KMnPO3F3 (space group P21/c); r2SCAN+U; net magnetic moment: 4.00 μB per formula unit